{"compound": "La3Sc5O12", "space_group": "Pm", "system": "missing O atom", "method": "r2SCAN, against HSE06's band edges", "O vacancy donor level below the CBM [eV]": 1.65, "acceptor level position above Ev [eV]": 4.88, "deepest defect level measured from the nearest band edge [eV]": 2.39}